Simulation summary

Within r2SCAN+rVV10, a random alloy of CuAlTeS [I-42d] is found to have a ΔH_mix of 56.2 meV/atom, a mixing enthalpy interaction parameter of 0.449 eV per shared site, a calculated density of 4.67 g cm⁻³ and an excess volume over the linear Vegard interpolation between end members of -0.2 %.
A chemically disordered alloy of ZnSe0.756Te0.244 [F-43m, #216] was studied in r2SCAN+rVV10, where its ΔH_mix equals 14.5 meV/atom, its mixing enthalpy interaction parameter equals 0.157 eV per shared site, its calculated density equals 5.47 g cm⁻³ and its excess volume over the linear Vegard interpolation between end members equals -0.1 %.
A random alloy of La0.125Bi0.875VO4 [I41/amd] was studied in r²SCAN, where its ΔH_mix equals 1.4 meV/atom, its mixing enthalpy interaction parameter equals 0.076 eV per shared site, its calculated density equals 6.04 g cm⁻³ and its excess volume over the linear Vegard interpolation between end members equals 0.0 %.
A chemically disordered alloy of ZrCo0.25Rh0.75P [Pnma, #62] was studied in r²SCAN, where its ΔH_mix equals 10.0 meV/atom, its mixing enthalpy interaction parameter equals 0.160 eV per shared site, its calculated density equals 7.94 g cm⁻³ and its excess volume over the linear Vegard interpolation between end members equals 0.2 %.
A random alloy of Hf0.886Zr0.114S2 [P-3m1] was studied in r2SCAN+rVV10, where its ΔH_mix equals 0.2 meV/atom, its mixing enthalpy interaction parameter equals 0.007 eV per shared site, its calculated density equals 5.75 g cm⁻³ and its excess volume over the linear Vegard interpolation between end members equals -0.1 %.
Within r²SCAN, a random alloy of La0.125Sc0.875VO4 [I41/amd] is found to have a ΔH_mix of 15.7 meV/atom, a mixing enthalpy interaction parameter of 0.861 eV per shared site, a calculated density of 3.91 g cm⁻³ and an excess volume over the linear Vegard interpolation between end members of 0.2 %.
Within r²SCAN, a chemically disordered alloy of NiZn0.5Al0.5 [Pm-3m, #221] is found to have a ΔH_mix of -0.6 meV/atom, a mixing enthalpy interaction parameter of -0.005 eV per shared site, a net spin moment ms of 0.00 Bohr magnetons per atom, a calculated density of 7.47 g cm⁻³ and an excess volume over the linear Vegard interpolation between end members of 0.0 %.
Within r²SCAN, a chemically disordered alloy of Nb3Si0.5B1.5 [P4/mbm, #127] is found to have a ΔH_mix of 34.4 meV/atom, a mixing enthalpy interaction parameter of 0.459 eV per shared site, a calculated density of 7.59 g cm⁻³ and an excess volume over the linear Vegard interpolation between end members of 0.5 %.
A random alloy of MnCoSi0.25Ge0.75 [Pnma] was studied in r²SCAN, where its ΔH_mix equals 1.1 meV/atom, its mixing enthalpy interaction parameter equals 0.018 eV per shared site, its net spin moment ms equals 1.33 Bohr magnetons per atom, its calculated density equals 7.63 g cm⁻³ and its excess volume over the linear Vegard interpolation between end members equals 0.0 %.
Within r²SCAN, a chemically disordered alloy of Mn0.25Zn0.75Se [F-43m, #216] is found to have a ΔH_mix of 9.6 meV/atom, a mixing enthalpy interaction parameter of 0.103 eV per shared site and a calculated density of 5.04 g cm⁻³.
Within r2SCAN+rVV10, a chemically disordered alloy of Mg0.75Cd0.25GeAs2 [I-42d, #122] is found to have a ΔH_mix of -0.3 meV/atom, a mixing enthalpy interaction parameter of -0.006 eV per shared site, a calculated density of 4.55 g cm⁻³ and an excess volume over the linear Vegard interpolation between end members of 0.0 %.
Within r²SCAN, a random alloy of Cu2Cd0.667Zn0.333GeSe4 [I-42m] is found to have a ΔH_mix of 1.5 meV/atom, a mixing enthalpy interaction parameter of 0.054 eV per shared site, a calculated density of 5.61 g cm⁻³ and an excess volume over the linear Vegard interpolation between end members of 0.0 %.